Simulation summary

| compound | symmetry | method | remark | result |
|---|---|---|---|---|
| Ag3PS4 | Pmn21, #31 | HSE | without LO-TO splitting | highest zone-center phonon frequency 550 cm-1 |
| Li2CdFeF6 | P1 | r²SCAN+U | - | electron mass (at 13° from c) 0.57 m_e; electron mass (at 24° from a) 0.58 m_e; electron mass (at 13° from the normal to the ac plane) 0.59 m_e |
| At2FRb | P4/mmm, #123 | r²SCAN+rVV10 | - | field gradient Vzz (F) 6.64 ×10²¹ V/m²; field gradient's asymmetry (F) 0.00 |
| C4Eu8I9N7 | P3m1, #156 | HSE | - | computed band gap 2.60 eV |
| rhombohedral Bi4Te3(10-11)/rhombohedral NaYS2(10-14) interface | - | r²SCAN+rVV10 | - | work of separation 0.337 J/m²; shortest distance across 2.91 Å; interface dipole 0.749 eV |
| W(110) on ZrO2(210) (polar orthorhombic hafnia structure) | - | r²SCAN+rVV10 | this method failed a lab check: a work of adhesion's change between two substrates | work of separation 1.75 J/m²; work of adhesion (at most twice the metal's surface energy) 1.75 J/m²; contact angle 123 degrees |
| Y3SbP2 | P-3m1 | HSE | - | computed band gap 0.00 eV |
| N7P3Sc2 | P-421m, #113 | r²SCAN | without LO-TO splitting | highest zone-center phonon frequency 1177 cm-1 |